According to r2SCAN, CuGaBr$_4$ in P$\bar{4}$2c, no. 112 has a cell volume V of 355.2 Å³ and a number of formula units Z of 2.